Computed values

La2Cu3GaGe4 [P-4m2, No. 115] by r²SCAN -> cell volume (Z = 1) 186.0 Å³